Simulation summary

r2SCAN+rVV10 predicts that Y6RhSb2 (P-62m) has a net spin moment μS from a spin-orbit calculation of 3.46 μB per formula unit.
r2SCAN+rVV10 gives La6AlSb2 (P-62m) a net spin moment μS from a spin-orbit calculation of 6.24 μB per formula unit.